{"compound": "BiMgVO₅", "space_group": "P2₁/c, monoclinic", "method": "DFT (r2SCAN)", "ratio of bulk to shear moduli (K/G)": 1.79, "longitudinal sound velocity v_L [km s⁻¹]": 5.02, "transverse speed of sound [km s⁻¹]": 2.84, "Debye velocity [km s⁻¹]": 3.16, "θ_Debye [K]": 391, "minimum phonon thermal conductivity [W/(m K)]": 1.0}
{"compound": "InSn", "space_group": "P2₁/m, monoclinic", "method": "DFT (r2SCAN)", "remark": "metallic, and in good metals electrons carry most of the heat", "ratio of bulk to shear moduli (K/G)": 2.75, "longitudinal sound velocity v_L [km s⁻¹]": 3.13, "transverse speed of sound [km s⁻¹]": 1.55, "Debye velocity [km s⁻¹]": 1.74, "θ_Debye [K]": 172, "minimum phonon thermal conductivity [W/(m K)]": 0.38}
{"compound": "TiIrPtAl", "space_group": "I4̄m2, tetragonal", "method": "DFT (r2SCAN)", "remark": "metallic, and in good metals electrons carry most of the heat", "ratio of bulk to shear moduli (K/G)": 2.24, "longitudinal sound velocity v_L [km s⁻¹]": 5.32, "transverse speed of sound [km s⁻¹]": 2.81, "Debye velocity [km s⁻¹]": 3.15, "θ_Debye [K]": 384, "minimum phonon thermal conductivity [W/(m K)]": 1.0}
{"compound": "CuMo₂SbO₈", "space_group": "C2/c, monoclinic", "method": "DFT (r2SCAN)", "ratio of bulk to shear moduli (K/G)": 1.83, "longitudinal sound velocity v_L [km s⁻¹]": 4.75, "transverse speed of sound [km s⁻¹]": 2.67, "Debye velocity [km s⁻¹]": 2.97, "θ_Debye [K]": 384, "minimum phonon thermal conductivity [W/(m K)]": 1.1}
{"compound": "Sr₃Tl₅", "space_group": "Cmcm, orthorhombic", "method": "DFT (r2SCAN)", "remark": "metallic, and in good metals electrons carry most of the heat", "ratio of bulk to shear moduli (K/G)": 3.28, "longitudinal sound velocity v_L [km s⁻¹]": 2.28, "transverse speed of sound [km s⁻¹]": 1.06, "Debye velocity [km s⁻¹]": 1.20, "θ_Debye [K]": 112, "minimum phonon thermal conductivity [W/(m K)]": 0.24}
{"compound": "Ba₂Fe₂As₄O₁₁", "space_group": "I4/mcm, tetragonal", "method": "r²SCAN+U", "ratio of bulk to shear moduli (K/G)": 1.88, "longitudinal sound velocity v_L [km s⁻¹]": 4.89, "transverse speed of sound [km s⁻¹]": 2.73, "Debye velocity [km s⁻¹]": 3.03, "θ_Debye [K]": 358, "minimum phonon thermal conductivity [W/(m K)]": 0.90}
{"compound": "BaCuAl", "space_group": "P2₁3, cubic", "method": "DFT (r2SCAN)", "remark": "metallic, and in good metals electrons carry most of the heat", "ratio of bulk to shear moduli (K/G)": 2.18, "longitudinal sound velocity v_L [km s⁻¹]": 3.80, "transverse speed of sound [km s⁻¹]": 2.03, "Debye velocity [km s⁻¹]": 2.26, "θ_Debye [K]": 226, "minimum phonon thermal conductivity [W/(m K)]": 0.49}
{"compound": "Sr2LaAgSe4", "space_group": "P2/m", "method": "r²SCAN+rVV10", "ratio of bulk to shear moduli (K/G)": 2.17, "longitudinal sound velocity v_L [km s⁻¹]": 3.97, "transverse speed of sound [km s⁻¹]": 2.12, "Debye velocity [km s⁻¹]": 2.37, "θ_Debye [K]": 231, "minimum phonon thermal conductivity [W/(m K)]": 0.49}